## Sc2SrF8 (C2/m, No. 12), interstitial Sc
HSE06 results
transition level ε(3+/2+) measured from the VBM: 6.20 eV
transition level ε(3+/2+) measured down from the CBM: 1.91 eV
transition level ε(2+/+) measured from the VBM: 7.21 eV
transition level ε(2+/+) measured down from the CBM: 0.90 eV
transition level ε(+/0) measured from the VBM: 7.55 eV
transition level ε(+/0) measured down from the CBM: 0.55 eV